When In2AlAsSe3 [Cm] is calculated with r2SCAN + SOC (remark: The undoped crystal's own electrons and holes change the coefficient by 10 μV/K or more up to 10¹⁸ per cm³ at 900 K, and the second set's often at heavier doping and lower temperature too. Those values hang on the gap, and on giving electrons and holes the same relaxation time. r2SCAN usually makes a gap too narrow. HSE06 gives these bands a gap of 1.36 eV), the Seebeck coefficient α at 600 K without doping is -524 μV K⁻¹ and the Seebeck coefficient α at 900 K without doping is -358 μV K⁻¹. We ran HSE06 + SOC on CuSnAsS4 [Imma] and found that its Seebeck coefficient α at 600 K without doping is -224 μV K⁻¹ and its Seebeck coefficient α at 900 K without doping is -160 μV K⁻¹.